First-principles data

IrCuO$_{3}$ (space group C2/m, no. 12) by r²SCAN => volume of the conventional unit cell (Z = 4) 226.7 Å³
K$_{3}$Na$_{2}$Se$_{4}$I (space group R-3m, no. 166) by r2SCAN+rVV10 => unit-cell volume (hexagonal axes) 1939 Å³, number of atoms in the cell 60, volume per atom 32.31 Å³
ScZnGa$_{6}$ (space group Cmmm, no. 65) by r²SCAN => unit-cell volume (16 atoms) 279.5 Å³, volume per atom 17.47 Å³
FeNi$_{5}$ (space group P2/m, no. 10) by MACE-MPA-0 (machine-learned potential) => conventional cell volume 66.49 Å³, number of formula units Z 1
Mg2Mn2Ta2O9 (space group P-3c1) by PBE+U => unit cell volume 349.2 Å³, number of atoms in the cell 30
AuMo$_{3}$SeI$_{5}$ (space group P-1, no. 2) by r²SCAN => unit cell volume (Z = 2) 683.2 Å³
ordered GeSe$_{0.5}$Te$_{0.5}$ (space group Cm, no. 8) by rev-vdW-DF2 => volume of the conventional unit cell (32 atoms) 859.6 Å³, volume per atom 26.86 Å³
P$_{2}$Te$_{3}$ (space group C2/m, no. 12) by r2SCAN+D3(BJ) => unit cell volume (10 atoms) 258.6 Å³, volume per atom 25.86 Å³